Computed values

Ba6CdSn3Nb2O18 in P-3m1, #164 by HSE06 with spin-orbit coupling where it matters, averaged at 300 K => HSE06 mean hole effective mass m_h* 2.68 m_0